Task: estimate the DFT (r2SCAN) result for SnHfAs₂ [P-6m2].
Answer: optical dielectric constant (real part, 633 nm) 13 and optical dielectric constant (imaginary part, 633 nm) 24

Q: What does DFT (r2SCAN) give for Au₂Ag₂Ba [I4/mmm]?
A: The optical dielectric constant (real part, 633 nm) is -2.0 and the optical dielectric constant (imaginary part, 633 nm) is 6.7.

Q: What does DFT (r2SCAN) give for C15b Ni₄MgCa?
A: The optical dielectric constant (real part, 633 nm) is -9.1 and the optical dielectric constant (imaginary part, 633 nm) is 17.

Q: What does DFT (r2SCAN) give for In₃Pt₂La [P6/mmm]?
A: The optical dielectric constant (real part, 633 nm) is -5.0 and the optical dielectric constant (imaginary part, 633 nm) is 15.

Q: What does DFT (r2SCAN) give for AlTi₂Sb₃ [P-4m2]?
A: The optical dielectric constant (real part, 633 nm) is 13 and the optical dielectric constant (imaginary part, 633 nm) is 23.

Task: estimate the DFT (r2SCAN) result for Ag₄CaSr [Imm2].
Answer: optical dielectric constant (real part, 633 nm) -11 and optical dielectric constant (imaginary part, 633 nm) 15

Q: What does DFT (r2SCAN) give for Ag₂Rh₂Ca₅ [Cmce]?
A: The optical dielectric constant (real part, 633 nm) is -3.9 and the optical dielectric constant (imaginary part, 633 nm) is 15.

Q: What does r2SCAN+rVV10 give for Bi₂Se [P-3m1]?
A: The optical dielectric constant (real part, 633 nm) is 30 and the optical dielectric constant (imaginary part, 633 nm) is 32.

Q: What does DFT (r2SCAN) give for W3Mo5 [Cmmm]?
A: The optical dielectric constant (real part, 633 nm) is 3.4 and the optical dielectric constant (imaginary part, 633 nm) is 26.

Task: estimate the DFT (r2SCAN) result for YIr5Si2 [Immm].
Answer: optical dielectric constant (real part, 633 nm) -0.39 and optical dielectric constant (imaginary part, 633 nm) 21

Task: estimate the DFT (r2SCAN) result for Zn₂Au₃Sr₃ [Cmcm].
Answer: optical dielectric constant (real part, 633 nm) -7.8 and optical dielectric constant (imaginary part, 633 nm) 14

Q: What does DFT (r2SCAN) give for BaMgPtGa2 [Imm2]?
A: The optical dielectric constant (real part, 633 nm) is -10 and the optical dielectric constant (imaginary part, 633 nm) is 20.

Task: estimate the DFT (r2SCAN) result for AlNbHf₂ [P4/mmm].
Answer: optical dielectric constant (real part, 633 nm) -0.38 and optical dielectric constant (imaginary part, 633 nm) 23

Q: What does r2SCAN+rVV10 give for Bi₂Mg [P4/nmm]?
A: The optical dielectric constant (real part, 633 nm) is -6.1 and the optical dielectric constant (imaginary part, 633 nm) is 8.7.

Task: estimate the DFT (r2SCAN) result for Al₃Ni₃Zr₂Sc [Amm2].
Answer: optical dielectric constant (real part, 633 nm) 2.5 and optical dielectric constant (imaginary part, 633 nm) 30

Q: What does DFT (r2SCAN) give for Sr3Zn4Ga4 [Immm]?
A: The optical dielectric constant (real part, 633 nm) is -6.0 and the optical dielectric constant (imaginary part, 633 nm) is 14.

Task: estimate the r2SCAN+U result for GdNiO₃ (gadolinium nickelate) [R-3c].
Answer: optical dielectric constant (real part, 633 nm) 2.0 and optical dielectric constant (imaginary part, 633 nm) 4.7

Task: estimate the DFT (r2SCAN) result for BiAu₂Pd₅ [I4/mmm].
Answer: optical dielectric constant (real part, 633 nm) -9.0 and optical dielectric constant (imaginary part, 633 nm) 24

Q: What does DFT (r2SCAN) give for Ni₉CoCr₂ [P4/mmm]?
A: The optical dielectric constant (real part, 633 nm) is -9.3 and the optical dielectric constant (imaginary part, 633 nm) is 23.

Task: estimate the DFT (r2SCAN) result for ZnFe₂Ti [P4/mmm].
Answer: optical dielectric constant (real part, 633 nm) 0.16 and optical dielectric constant (imaginary part, 633 nm) 25

Task: estimate the DFT (r2SCAN) result for Zn₅Pd₄Sr₂ [Fmmm].
Answer: optical dielectric constant (real part, 633 nm) -11 and optical dielectric constant (imaginary part, 633 nm) 12

Q: What does DFT (r2SCAN) give for Mg2PdSn [P4/mmm]?
A: The optical dielectric constant (real part, 633 nm) is -24 and the optical dielectric constant (imaginary part, 633 nm) is 9.9.

Q: What does DFT (r2SCAN) give for Zn₈Pt₂Pd [Immm]?
A: The optical dielectric constant (real part, 633 nm) is -16 and the optical dielectric constant (imaginary part, 633 nm) is 15.

Task: estimate the DFT (r2SCAN) result for La₃GeC [Pmc2₁].
Answer: optical dielectric constant (real part, 633 nm) 6.1 and optical dielectric constant (imaginary part, 633 nm) 16

Task: estimate the DFT (r2SCAN) result for MoNbTi [I4mm].
Answer: optical dielectric constant (real part, 633 nm) -0.45 and optical dielectric constant (imaginary part, 633 nm) 28

Q: What does DFT (r2SCAN) give for Ca2Ni4GeSb3 [P-4m2]?
A: The optical dielectric constant (real part, 633 nm) is -3.6 and the optical dielectric constant (imaginary part, 633 nm) is 9.5.

Task: estimate the DFT (r2SCAN) result for IrSr₂N₂ [I4/mmm].
Answer: optical dielectric constant (real part, 633 nm) 7.5 and optical dielectric constant (imaginary part, 633 nm) 3.1

Q: What does DFT (r2SCAN) give for Al₂Ag₄La₃ [C2/m]?
A: The optical dielectric constant (real part, 633 nm) is -7.8 and the optical dielectric constant (imaginary part, 633 nm) is 13.

Task: estimate the DFT (r2SCAN) result for Ga₂Ru₂BaB [P4/mmm].
Answer: optical dielectric constant (real part, 633 nm) 5.4 and optical dielectric constant (imaginary part, 633 nm) 14

Task: estimate the r2SCAN+rVV10 result for AuBi2As [R3m].
Answer: optical dielectric constant (real part, 633 nm) -27 and optical dielectric constant (imaginary part, 633 nm) 30

Q: What does DFT (r2SCAN) give for Zn₃AgCa₂Ge₄ [P-4m2]?
A: The optical dielectric constant (real part, 633 nm) is 2.5 and the optical dielectric constant (imaginary part, 633 nm) is 20.

Task: estimate the DFT (r2SCAN) result for Hf₃S [Cmcm].
Answer: optical dielectric constant (real part, 633 nm) 3.8 and optical dielectric constant (imaginary part, 633 nm) 25